| formula | space group | system | functional | result | experimental value |
|---|---|---|---|---|---|
| YSF | P-6m2 | - | r2SCAN | lowest Γ-point phonon frequency excluding acoustic modes (imaginary reported as negative) 153.2 cm-1; direction-averaged lattice contribution to the thermal conductivity at 300 K 7.734 W/(m K); lattice thermal conductivity perpendicular to the c axis at 300 K 7.579 W/(m K); κL along the c axis at 300 K 8.045 W/(m K); mean κ_lat of the monoisotopic crystal at T = 300 K 7.745 W/(m K) | - |
| rock-salt SrO | Fm-3m | +1.6% biaxial strain in the (001) plane | r2SCAN+D3(BJ)-ATM | lowest Γ-point phonon frequency excluding acoustic modes (imaginary reported as negative) 185.0 cm-1; ⟨ε∞⟩ 3.510; static refractive index n(0) averaged over directions 1.873; signed birefringence (nε − nω) 0.004 | unstrained SrO (Fm-3m): refractive index 1.87 (at 589.3 nm, 293 K); unstrained SrO (NaCl type, Fm-3m): electronic permittivity 3.31 |